{"compound": "Co76Cr12P12 metallic glass", "method": "r2SCAN meta-GGA", "remark": "a learned potential made the glass", "mass per unit volume [g/cm^3]": 8.08}
{"compound": "Ni79Co11B10 metallic glass", "method": "r2SCAN meta-GGA", "remark": "a learned potential made the glass", "density (d) [g/cm^3]": 8.737, "average coordination number": 12.057, "bond length averaged over all bonds [angstrom]": 2.426, "energy of formation [eV per atom]": 0.056}